DFT results

We ran r2SCAN+U shifted to the HSE06 gap on triclinic Li₂Mn₃F₈ [P-1, triclinic] and found that its refractive index at 589 nm (at 53° from c) is 1.48, its refractive index at 589 nm (at 39° from c) is 1.48 and its refractive index at 589 nm (at 23° from a) is 1.49.
We ran r2SCAN meta-GGA on CoNi3Si2 [Ibam] and found that its mean Bader charge (Co) is -0.48 e, its mean Bader charge (Ni) is -0.18 e and its mean Bader charge (Si) is 0.52 e.
We ran DFT (PBEsol) on HfAlNbN3 [P-3m1] (P-3m1 order with 33% unlike pairs) and found that its density of states within about 0.4 eV of the Fermi level is 0.254 states/eV per atom and its energy relative to the P3m1 order is 16.27 meV/atom.
When tetragonal Ti₂VMo₅ [I4/mmm, tetragonal] is calculated with r2SCAN meta-GGA, the bulk modulus is 217 GPa.
We ran r2SCAN meta-GGA on V4GaGeN2 [P-6m2] and found that its colour CIELAB (L*) is 75, its colour CIELAB (a*) is -1, its colour CIELAB (b*) is 1 and its colour CIELAB (C*) is 1.
We ran r2SCAN+rVV10 on V₃Sn(111) (Pm-3n)/Pd₃P₂S₈(0001) (P-3m1) and found that its shortest distance across is 2.28 Å and its interface dipole is -1.41 eV.
We ran r2SCAN meta-GGA on monoclinic Ca₈CuIn₂ [C2/m, monoclinic] and found that its colour CIELAB (L*) is 79, its colour CIELAB (a*) is 1, its colour CIELAB (b*) is 1 and its colour CIELAB (C*) is 1.
We ran PET-OMat-S (machine-learned potential) on cubic V₃Fe [Pm-3n, cubic] ((001) biaxial strain, ε = -0.75%) and found that its lowest optical phonon at the zone centre (negative if imaginary) is 181.7 cm⁻¹.
When orthorhombic Cr₃AlB₄ [Pmmm, orthorhombic] is calculated with r2SCAN meta-GGA, the elastic constant (C44) is 190 GPa, the elastic constant (C55) is 182 GPa and the elastic constant (C66) is 208 GPa.
When trigonal Cs₃Sb₂I₉ [P-3m1, trigonal] is calculated with r2SCAN+rVV10 (remark: has imaginary modes), the most imaginary phonon frequency is -9 cm-1 and the highest phonon frequency is 170 cm-1.
When trigonal CaSbAsO₆ [P-31c, trigonal] (temp. 600 K) is calculated with r2SCAN meta-GGA, the cubic forces at classical thermal displacements percent of harmonic is 17, the four phonon percent of heat carrying phonons scattering is 6 and the tunnelling percent of conductivity is 8.
We ran r2SCAN meta-GGA on tetragonal SrPd₄Al₈ [I4/mmm, tetragonal] and found that its reflectance (450 nm) is 51 %, its reflectance (550 nm) is 53 %, its reflectance (633 nm) is 53 % and its reflectance (650 nm) is 54 %.
We ran r2SCAN meta-GGA on rocksalt InP [Fm-3m, cubic] (-0.75% strain applied along the [111] axis) and found that its lowest optical phonon at the zone centre (negative if imaginary) is 159.4 cm⁻¹.
When RbCuC2 [P42/mmc] is calculated with r2SCAN meta-GGA, the quadrupole coupling size (Cu) is 100 MHz, the highest NQR line (Cu) is 50.2 MHz, the field gradient Vzz (C) is -5.20 ×10²¹ V/m² and the field gradient's asymmetry (C) is 0.02.
As measured, unstrained Na2PtC6N6 (phase not stated) has a refractive index of 1.549 (single crystal, least principal value). We ran HSE06+BSE on Na2PtC6N6 [P-31m] (+1.5% biaxial strain in the (0001) plane, other dimensions held) and found that its energy of the lowest bright exciton is 5.355 eV and its refractive index at 589 nm with excitons is 1.689.
We ran PBEsol+DMFT on monoclinic FeMnSe₃ [P2₁/m, monoclinic] and found that its largest lasting moment of a d shell in the paramagnet is 3.487 μB and its largest instantaneous moment of a d shell is 3.703 μB.